DFT results

At the r2SCAN level, orthorhombic K2AsP2 [No. 70] shows a VB1–VB2 splitting at the VBM of 0.21 eV.